Task: estimate the PET-OMat-S (machine-learned potential) result for cubic Hf4Ir4Co4ZnIn3 [P-43m].
Answer: volume of the conventional unit cell 256.6 Å³, number of formula units Z 1 and volume per atom 16.04 Å³

Q: What does r2SCAN+U give for honeycomb-ordered Na3Ni2SbO6?
A: The conventional cell volume is 259.7 Å³ and the number of formula units Z is 2.

Task: estimate the LDA result for CaZrPb2O6 [F-43m].
Answer: conventional cell volume 568.9 Å³, number of atoms in the cell 40 and volume per atom 14.22 Å³

Task: estimate the MACE-MPA-0 (machine-learned potential) result for monoclinic Li2TaNbO6 [C2].
Answer: volume of the unit cell (20 atoms) 252.9 Å³

Q: What does r2SCAN+SOC give for tetragonal Pd2Ag2Al [I4/mmm]?
A: The unit-cell volume (Z = 2) is 155.0 Å³.

Task: estimate the MACE-MPA-0 (machine-learned potential) result for cubic Sc3GaN [Pm-3m].
Answer: conventional cell volume (5 atoms) 84.07 Å³ and volume per atom 16.81 Å³

Task: estimate the MACE-MPA-0 (machine-learned potential) result for rhombohedral Mg6CdS7 [R-3m].
Answer: unit-cell volume (hexagonal axes, Z = 3) 764.7 Å³

Task: estimate the GGA-PBEsol result for Cu3Au-type VPt3.
Answer: unit cell volume (Z = 1) 57.93 Å³ and volume per atom 14.48 Å³

Task: estimate the r²SCAN result for orthorhombic BaCaHf2O6 [Amm2].
Answer: cell volume 280.5 Å³ and number of formula units Z 2

Task: estimate the GGA-PBE result for hexagonal BaPbMn2O6 [P-6m2].
Answer: volume of the unit cell 136.2 Å³ and number of atoms in the cell 10

Task: estimate the GGA-PBEsol result for SrAl2HfO6 [Imm2].
Answer: volume of the conventional unit cell (20 atoms) 205.5 Å³

Q: What does GGA-PBEsol give for cubic W6PtAl [Pm-3]?
A: The cell volume V (8 atoms) is 123.1 Å³.

Task: estimate the r²SCAN result for tetragonal Sc2MgPd4Al [P4/mmm].
Answer: unit cell volume 131.1 Å³ and number of formula units Z 1

Task: estimate the PBEsol+U result for rhombohedral MnZrF6 [R-3] (remark: doubtful: it relaxed to a cell whose proportions differ from the given one's by over 8%).
Answer: unit cell volume (hexagonal axes, 24 atoms) 351.3 Å³

Q: What does PET-OMat-S (machine-learned potential) give for trigonal W2Ag [P-3m1]?
A: The unit cell volume is 49.34 Å³ and the number of atoms in the cell is 3.

Q: What does r2SCAN+rVV10 give for orthorhombic In5As3S3 [Pmm2]?
A: The unit cell volume (Z = 1) is 307.8 Å³ and the volume per atom is 27.98 Å³.

Q: What does LDA give for cadmoselite (CdSe)?
A: The volume of the conventional unit cell is 108.2 Å³ and the number of atoms in the cell is 4.

Q: What does r²SCAN give for trigonal B4N2PAs [P3m1]?
A: The cell volume (8 atoms) is 74.10 Å³.

Task: estimate the r²SCAN result for tetragonal CeFe8Si4 [I4/mmm].
Answer: unit cell volume 337.2 Å³ and number of formula units Z 2

Task: estimate the PET-OMAD-S (machine-learned potential) result for HfZrS4 [R-3m].
Answer: cell volume (hexagonal axes) 330.5 Å³, number of atoms in the cell 18 and volume per atom 18.36 Å³

Task: estimate the PET-OMat-S+D3(BJ) (machine-learned potential) result for MgZn3O4 [Pm].
Answer: unit cell volume 96.58 Å³, number of formula units Z 1 and volume per atom 12.07 Å³

Q: What does r²SCAN give for monoclinic La4WSi5O18 [Pm]?
A: The unit-cell volume is 404.3 Å³, the number of atoms in the cell is 28 and the volume per atom is 14.44 Å³.

Task: estimate the MACE-MPA-0 (machine-learned potential) result for rhombohedral MoSn3S8 [R-3m].
Answer: volume of the conventional unit cell (hexagonal axes) 839.5 Å³, number of atoms in the cell 36 and volume per atom 23.32 Å³

Q: What does SevenNet-l3i5+D3(BJ) (machine-learned potential) give for monoclinic InSbS3 [C2/m]?
A: The volume of the conventional unit cell (Z = 4) is 471.2 Å³.